Simulation summary

Crystal; Symmetry; Case; Functional; Remark; Result
orthorhombic Ba2LaMnSe5; Cmc21, orthorhombic; at T = 300 K; r²SCAN+rVV10; -; "median heat-carrier speed in the least thermally conductive direction 1.1 km/s; median τ_ph (heat carriers, lowest-κ direction) 13 ps"
orthorhombic Sc3Au2Ga3; Cmcm, orthorhombic; -; DFT (r2SCAN); -; density of electronic states at ε_F 0.47 per eV per atom
monoclinic NaSr11Ti8V4N24; Cm, monoclinic; -; DFT (r2SCAN); -; "crystal density 4.66 g/cc; signed distance to the hull of all other phases (positive above) 44 meV per atom; cohesive energy of the solid 5.46 eV per atom; N(E_F) 0.05 per eV per atom"
orthorhombic Sr2PdO3 (101) deposited on zircon-type ZrSiO4 (100); -; -; r²SCAN+rVV10; -; "ideal work of separation 0.80 J m-2; shortest film–substrate distance 1.93 Å; interfacial dipole energy -2.94 eV"
tetragonal AgGaSe2 (101) on an orthorhombic Ba2PdF6 (100) substrate; -; -; r²SCAN+rVV10 with HSE06 band edges; -; "band offset VBM(AgGaSe2) − VBM(Ba2PdF6) 2.91 eV; band offset CBM(AgGaSe2) − CBM(Ba2PdF6) 0.272 eV"
cubic SrYIr4; F-43m, cubic; -; DFT-PBEsol; -; lowest q = 0 optical phonon frequency ν_opt (minus sign if imaginary) 69.44 cm^-1
tetragonal GdIr2Ga2; I4/mmm, tetragonal; -; DFT (r2SCAN); -; "mean density of states in a window of roughly ±0.2 eV centred on E_F 0.451 states/eV per atom; spin polarization near the Fermi level -12.55 %; highest spin magnetic moment among all atomic sites 7.157 μ_B"
BaCaMgSbAs; Cmc21; (100) surface, ending in BaCaMgSbAs over BaCaMgSbAs, from the bulk band edges; r²SCAN+rVV10; -; valence band maximum below the vacuum level 3.83 eV
SrTi3(BO3)4; C2; -; r²SCAN+U; -; "average QTAIM atomic volume of Sr 15.9 Å^3; average QTAIM atomic volume of Ti 7.8 Å^3; average QTAIM atomic volume of B 1.5 Å^3; average QTAIM atomic volume of O 13.7 Å^3"
tetragonal Cs2NaNbOF5; I4mm, tetragonal; -; hybrid DFT (HSE06); -; largest magnitude of the magnetisation integrated over one Nb-centred atomic sphere 0.39 μ_B
monoclinic Yb2SnTaO6; C2/m, monoclinic; -; DFT (r2SCAN); -; "Yb spin moment magnitude (with SOC) 0.39 μ_B; net μ_spin (SOC) 0.76 μB per formula unit"
tetragonal CaMoNiP2; I-4m2, tetragonal; -; DFT (r2SCAN); -; "L* (CIELAB colour) 75; a* value -9; CIELAB yellow-blue coordinate b* 11; chroma in the CIE L*a*b* colour space 14"
antifluorite Rh2P (110)/cubic La2Hf2O7 (110) Schottky contact; -; -; r²SCAN+rVV10 with HSE06 band edges; this method failed a lab check: a barrier's change between two metals on one substrate; "Schottky barrier height for electrons 2.62 eV; Schottky barrier height for holes 3.28 eV"
Tl3AsSe4; Pnma; -; r²SCAN+rVV10; -; "shear modulus 7 GPa; E 19 GPa"
PtSnGe; F-43m; -; DFT (r2SCAN); -; "Drude plasma frequency 5.96 eV; root-mean-square Fermi velocity 9.22 ×10⁵ m/s; product of electrical resistivity ρ and carrier mean free path λ 13.2 ×10⁻¹⁶ Ω m²"
monoclinic Ge2SiS4; P21/c, monoclinic; -; r²SCAN+rVV10; -; energy separation between the two highest valence bands 0.00 eV